Calculations on magnesium telluride (MgTe) (R-3m) with r2SCAN+rVV10 shifted to the HSE06 gap yield a n_∞ of 2.19, a clamped-ion dielectric permittivity ε(∞) of 4.78, a n(589 nm) of 2.31, a long-wavelength refractive-index anisotropy of 0.032, a birefringence at a wavelength of 589 nm of 0.038 and a V-number of 13.